Simulation summary

At the r²SCAN+rVV10 level, cubic NiAl(110) grown on orthorhombic Cu3PSe4(010) shows a closest atomic contact across the interface of 2.36 Å and an interface dipole barrier of 0.119 eV.
According to r²SCAN+rVV10, monoclinic Rb2NaPaS4 (rubidium sodium protactinium sulfide) (P2/m) has an electron DOS mass mde of 15 m_0, a Nc at room temperature of 1.4e+21 cm^-3, a gap to the next-higher conduction band of 0.02 eV, an effective mass of holes of 2.1 m_0, a hole density-of-states effective mass of 3.0 m_0 and a NV (300 K) of 1.3e+20 cm^-3.
At the r2SCAN level, HfSn(BO3)2 (R-3) shows a number of electrons in occupied 5d states per Hf atom of 1.7, a band center ε_5d − E_VBM of occupied Hf states of -4.78 eV, a number of electrons in occupied 5s states per Sn atom of 1.9, a band center ε_5s − E_VBM of occupied Sn states of -3.67 eV, a number of electrons in occupied 5p states per Sn atom of 0.8 and a band center ε_5p − E_VBM of occupied Sn states of -4.03 eV.
At the PBEsol level, tetragonal Cd4MnS4Se (I-4) (remark: without LO-TO splitting) shows a highest Γ-point phonon frequency of 300 cm^-1.
At the r²SCAN + spin-orbit coupling level, hole-type charge carriers in orthorhombic Rb2Be2Si2O7 (Pnn2) shows a Seebeck coefficient at 900 K and a carrier concentration of 1e+18 cm⁻³ of 816 μV K⁻¹, a Seebeck coefficient at 900 K and a carrier concentration of 1e+19 cm⁻³ of 618 μV K⁻¹, a Seebeck coefficient at 900 K and a carrier concentration of 1e+20 cm⁻³ of 420 μV K⁻¹ and a Seebeck coefficient at 900 K and a carrier concentration of 1e+21 cm⁻³ of 227 μV K⁻¹.
Experiment gives unstrained Fe3Si (Fm-3m) a band gap of 0 eV (metallic, no gap). At the HISS level, gupeiite (triiron silicide) (ε_[001] = -0.8%, uniaxial) shows a computed VBM–CBM gap of 0.0 eV.
According to r2SCAN, tetragonal Ni-Ir-Ga compound NiIr5Ga4 (P4/mmm) has a magnitude of the spin contribution to the nickel magnetic moment in the presence of SOC of 1.04 Bohr magnetons and a total spin magnetization with SOC of 1.66 μB per formula unit.
According to r2SCAN, Ca2Ni4Ge3Si (P-4m2) has a number of electrons in occupied 3p states per Si atom of 3.1 and a DOS-weighted average of E − EF over occupied Si 3p states of -3.55 eV.
At the r2SCAN level, MgZrNiPt (F-43m) shows a wavelength at the reflectance minimum of 560 nm and a reflectivity at the bottom of the spectral dip of 39 %.
According to r²SCAN+rVV10, tetragonal Tl2TiI2Br4 (I4/mmm) has an electron DOS mass mde of 4.2 m_0, a Nc at room temperature of 2.1e+20 cm^-3, a gap to the next-higher conduction band of 0.00 eV, an effective mass of holes of 0.77 m_0, a hole density-of-states effective mass of 1.2 m_0 and a NV (300 K) of 3.3e+19 cm^-3.
At the r2SCAN level, the (100) surface of CaMoO3 (Pnma) shows an E_vac − EF of 3.3 eV.
At the r2SCAN level, melanothallite (Cu2OCl2) shows a C11 of 48.1 GPa, a C12 of 61.7 GPa, a C13 of 23.7 GPa, a C22 of 94.6 GPa, a C23 of 38.4 GPa and a C33 of 74.4 GPa.
According to PBEsol, trigonal Co-Au-Cu compound CoAuCu (P3m1) (ε_biax = +3% in the (11-20) plane, all other strains zero) has a total magnetic moment per atom of 0.6 μB per atom.
According to r²SCAN+U, monoclinic CaV4O6 (calcium vanadium oxide) (P2_1/m) has a modulus of elasticity in shear of 85.4 GPa, a tensile modulus of 220 GPa, a Poisson ratio of 0.29, a ρ of 4.90 g/cm3, a bulk modulus −V(∂P/∂V) of 174 GPa and an AU of 0.16.
According to r2SCAN, hexagonal Hf-Pd-Zn compound HfPdZn (P-62m) has a Hf 5d projected DOS at the Fermi level (states/eV per Hf atom) of 0.92, a Pd 4d projected DOS at the Fermi level (states/eV per Pd atom) of 0.15 and a Zn 3d projected DOS at the Fermi level (states/eV per Zn atom) of 0.010.
According to r²SCAN + spin-orbit coupling, conduction electrons in cubic GaAl3P4 (gallium aluminum phosphide) (P-43m) has a largest ratio of power factor to scattering time at room temperature of 9.9 ×10¹⁰ W/(m K² s), a largest ratio of power factor to scattering time at 600 K of 31 ×10¹⁰ W/(m K² s) and a largest ratio of power factor to scattering time at 900 K of 62 ×10¹⁰ W/(m K² s).